[r2SCAN+rVV10] non-crystalline Te-Sn-Se (15 at.% Sn and 7 at.% Se, balance Te) (remark: a learned potential made the glass; this method failed its lab check; its conductivities tend to be low): Allen-Feldman thermal conductivity (600 K) = 0.145 W/(m K)
[r2SCAN+U] RbMn2PuBr8 in P-3: magnetisation = 0.41 T